Computed values

## CsSnIF₂ (Pm)
r²SCAN+rVV10 results
formation energy: -2.12 eV/atom

## Ba₆RhAs₂Br₃ (C2/m)
r²SCAN+rVV10 results
formation energy: -1.64 eV/atom

## zirconium molybdenum tin sulfide (ZrMoSnS₆) (P3m1)
HSE06 results
remark: doubtful: it includes the strain energy of another functional's geometry
formation energy: -0.80 eV/atom

## Y2Pd3Au3 (R32)
r2SCAN results
formation energy: -0.76 eV/atom

## B₂PSb (R3m)
PET-OMAD-S (machine-learned potential) results
formation energy: 0.10 eV/atom

## intermetallic NbZn₂Al (P4/mmm)
LDA results
remark: doubtful: it includes the strain energy of another functional's geometry
formation energy: -0.30 eV/atom

## GaAl₂B₂As₅ (R3m)
HSE06 results
formation energy: -0.15 eV/atom

## calcium rhodium phosphide (CaRh₂P₂) (I4/mmm)
revTPSS results
formation energy: -0.96 eV/atom

## lithium tantalum fluoride (LiTaF₆) (P4₂/mcm)
HSE06 results
formation energy: -3.30 eV/atom

## intermetallic WV (Pm3̄m)
PET-OMat-S (machine-learned potential) results
formation energy: -0.07 eV/atom

## intermetallic ZrTa₂Tc₃ (P4/mmm)
r2SCAN results
formation energy: -0.53 eV/atom

## calcium cobalt zirconium oxide (Ca₂CoZrO₆) (P2₁/c)
r²SCAN+U results
formation energy: -2.77 eV/atom

## calcium zinc molybdenum oxide (Ca₅Zn₇Mo₆O₃₀) (P1)
r2SCAN results
formation energy: -2.30 eV/atom

## intermetallic RhAuIn₄ (P4/mmm)
PET-MAD-S 1.6 (machine-learned potential) results
formation energy: -0.38 eV/atom

## Nb2MoRh (P4/mmm)
r2SCAN results
formation energy: -0.26 eV/atom

## titanium tantalum carbide (TiTa₂C₃) (Immm)
LDA results
formation energy: -0.81 eV/atom